DFT results

Formula  Space group  Functional  Calculated band gap with spin-orbit coupling [eV]
Y4GeTe4  C2/m  r2SCAN+rVV10  0.00
tetragonal Rh4Sb  #87  r²SCAN  0.00